Simulation summary

| Crystal | Space group | System | Functional | Result |
|---|---|---|---|---|
| Co5Si (101) | P4/mmm, #123 | 5.0 Å film | PBEsol+DMFT | Sommerfeld coefficient γ 139.38 mJ/(mol K²) |
| La5AsS4 | I4/mmm, #139 | - | r²SCAN+rVV10 | E_above_hull 8 meV per atom; atomisation energy per atom 5.99 eV/atom; density of states at the Fermi level 0.46 per eV per atom; unrenormalized Sommerfeld coefficient γ0 10.9 mJ/(mol K²); density ρ 5.71 g/cm^3 |
| NaOs2O2Cl6 | Immm, #71 | - | r²SCAN+rVV10 | E_above_hull 0.0 meV per atom; atomisation energy per atom 4.00 eV/atom; density of states at the Fermi level 0.27 per eV per atom; unrenormalized Sommerfeld coefficient γ0 6.9 mJ/(mol K²); density ρ 4.91 g/cm^3; DFT+SOC formation energy -1.108 eV/atom |
| Sr2AgSi3 | Fddd, #70 | - | DFT (r2SCAN) | E_above_hull 0.0 meV per atom; atomisation energy per atom 3.94 eV/atom; density of states at the Fermi level 0.18 per eV per atom; unrenormalized Sommerfeld coefficient γ0 2.58 mJ/(mol K²); density ρ 4.25 g/cm^3 |
| Mo2TeSe3 | Pm | - | r²SCAN+rVV10 | E_above_hull 73 meV per atom; atomisation energy per atom 4.34 eV/atom; density of states at the Fermi level 0.12 per eV per atom; unrenormalized Sommerfeld coefficient γ0 1.74 mJ/(mol K²); density ρ 6.82 g/cm^3; DFT+SOC formation energy -0.568 eV/atom |
| Mg2Rh6C | Fm-3m, #225 | - | PBEsol+DMFT | Sommerfeld coefficient γ 18.423 mJ/(mol K²) |
| TiNbSnN | P-6m2 | - | DFT (r2SCAN) | E_above_hull 132 meV per atom; atomisation energy per atom 5.72 eV/atom; density of states at the Fermi level 0.43 per eV per atom; unrenormalized Sommerfeld coefficient γ0 4.04 mJ/(mol K²); density ρ 7.58 g/cm^3; DFT+SOC formation energy -0.924 eV/atom |
| Zr2Pd2Cu | P4/mbm, #127 | - | DFT (r2SCAN) | E_above_hull 143 meV per atom; atomisation energy per atom 5.13 eV/atom; density of states at the Fermi level 0.72 per eV per atom; unrenormalized Sommerfeld coefficient γ0 8.50 mJ/(mol K²); density ρ 8.43 g/cm^3 |